Computed values

crystal  symmetry  theory  result
spinel CoFe2O4  Fd-3m  MACE-MPA-0 (machine-learned potential)  unit cell volume 635.7 Å³; number of formula units Z 8
vacancy-ordered double perovskite Cs$_2$MoCl$_6$  Fm$\bar{3}$m, cubic  SevenNet-l3i5 (machine-learned potential)  cell volume (36 atoms) 1184 Å³
ZrTaSn$_2$S$_4$Se$_4$  C2/m, monoclinic  r²SCAN+rVV10  unit-cell volume 558.0 Å³; number of formula units Z 2
BaCrO$_4$  Cmcm, orthorhombic  PET-MAD-S 1.6 (machine-learned potential)  conventional cell volume 429.0 Å³; number of formula units Z 4
InGa$_2$As$_2$Sb  Imm2, orthorhombic  MACE-MPA-0 (machine-learned potential)  cell volume 331.4 Å³; number of atoms in the cell 12
Rb$_2$PtP$_2$  Cmcm, orthorhombic  DFT-PBE  unit-cell volume (20 atoms) 599.2 Å³; volume per atom 29.96 Å³
RuRh$_7$  Fm$\bar{3}$m, cubic  DFT-r2SCAN  cell volume V 438.1 Å³; number of atoms in the cell 32; volume per atom 13.69 Å³
Sc4BSb2  I4/mmm  WC  unit cell volume (Z = 2) 297.2 Å³; volume per atom 21.23 Å³
Cu$_6$Sn$_5$  C2/c, monoclinic  PBE+D3  unit-cell volume (Z = 4) 768.7 Å³; volume per atom 17.47 Å³
InPbO$_2$  P4/mmm, tetragonal  MACE-MPA-0 (machine-learned potential)  cell volume 67.98 Å³; number of formula units Z 1
SrGa$_2$Sn  Pnma, orthorhombic  DFT-r2SCAN  cell volume V 406.2 Å³; number of formula units Z 4
PtMo$_{12}$S$_{24}$  P3m1, trigonal  HSE06+D3  unit cell volume 620.5 Å³; number of atoms in the cell 37; volume per atom 16.77 Å³